Task: estimate the HSE06 result for Sb substituting for P in Rb2K2HgP2 (R-3m) (1 in 8) (remark: doubtful: it includes the strain energy of another functional's geometry).
Answer: substitution energy -0.27 eV

Task: estimate the r2SCAN+SOC result for an In dopant on an Au site (8-fold site) in tetragonal MgAu6 (No. 123) (1 of 24 replaced) (remark: doubtful: it includes the strain energy of another functional's geometry).
Answer: substitution energy -0.71 eV

Task: estimate the r2SCAN result for a N dopant on a S site (site 2 of 3) in γ-Li3PS4 (1 of 16 replaced).
Answer: substitution energy 2.29 eV

Task: estimate the PET-OMat-S (machine-learned potential) result for a Fe dopant on an In site in InN (1 of 18 replaced).
Answer: substitution energy 1.22 eV

Q: What does SevenNet-0 (machine-learned potential) give for a Sn dopant on a Ge site in tetragonal Sr3GeO5 (No. 140) (1 of 4 replaced)?
A: The substitution energy is 1.99 eV.

Q: What does r2SCAN+D3(BJ)-ATM give for a Cd dopant on a Mo site in majindeite (Mg2Mo3O8) (1 of 6 replaced) (remark: doubtful: this method may have relaxed the cell to another structure than the given one)?
A: The substitution energy is 3.28 eV.

Q: What does PET-OMat-S (machine-learned potential) give for Lu substituting for Sc (next to 6 C) in ScAl2CNO (R-3m) (1 in 6)?
A: The substitution energy is 0.41 eV.

Q: What does r2SCAN+rVV10 give for a substitutional N dopant in hexagonal C (No. 191) (1 of 36 replaced) (remark: doubtful)?
A: The substitution energy is 0.89 eV.

Task: estimate the HSE06 result for a Fe dopant on a W site in tetragonal BaWO4 (1 of 4 replaced).
Answer: substitution energy 7.18 eV

Q: What does HSE06 give for a Sn dopant on a Pd site (site 2 of 2) in D022 TaPd3 (1 of 27 replaced)?
A: The substitution energy is 1.20 eV.

Q: What does PBEsol give for a Ta dopant on a W site (next to 6 Mo and 2 W) in monoclinic W2Mo (No. 12) (1 of 16 replaced)?
A: The substitution energy is -0.54 eV.

Q: What does vdW-DF-C09 give for a Ga dopant on a Si site (4-fold site) in cubic Co3Si7 (No. 229) (1 of 28 replaced) (remark: doubtful: it includes the strain energy of another functional's geometry)?
A: The substitution energy is -0.05 eV.